{"formula": "RbAu", "sg": "#225", "xc": "r2SCAN+rVV10", "magnetic moment per formula unit [μB]": 0.00}
{"formula": "HfCu3", "sg": "#194", "xc": "DFT (r2SCAN)", "magnetic moment per formula unit [μB]": 0.00}